Simulation summary

Compound; Space group; Method; Result
CdZnSn2O6; R3; GGA-PBEsol; "conventional cell volume (hexagonal axes) 362.8 Å³; number of formula units Z 3"
Hf2NSe; P6_3/mmc; BLYP; "conventional cell volume 130.3 Å³; number of atoms in the cell 8"
RhPt2; Immm; HSE06; conventional cell volume (6 atoms) 87.57 Å³
laitakarite (Bi4Se3); -; vdW-DF3-opt1; "conventional cell volume (hexagonal axes) 629.6 Å³; number of formula units Z 3; volume per atom 29.98 Å³"
Cs2Au2HgBi2; C2/m; HSEsol; conventional cell volume (14 atoms) 638.4 Å³
AcBr2I; Cmcm; MACE-MPA-0 (machine-learned potential); "conventional cell volume 566.9 Å³; number of formula units Z 4"
GeTa2O6; Cc; r²SCAN; conventional cell volume (Z = 4) 455.0 Å³
tantalum disulphide; P-6c2; optB88-vdW; "conventional cell volume 858.9 Å³; number of atoms in the cell 42; volume per atom 20.45 Å³"